Simulation summary

Within PBEsol, tetragonal Mn<sub>2</sub>W (space group I4/mmm) (remark: doubtful: it relaxed to a cell whose proportions differ from the given one's by over 8%) is found to have a cell volume V of 74.89 Å³, a number of atoms in the cell of 6 and a volume per atom of 12.48 Å³.

tetragonal BaCuSn<sub>3</sub> (space group I4mm) was studied in r²SCAN, where its cell volume V (Z = 2) equals 269.1 Å³.

orthorhombic La<sub>2</sub>GaGe<sub>2</sub> (space group Immm) was studied in r²SCAN, where its cell volume V equals 247.9 Å³ and its number of formula units Z equals 2.

Within PBEsol, trigonal BaAlSiH (space group P3m1) is found to have a cell volume V of 81.19 Å³ and a number of formula units Z of 1.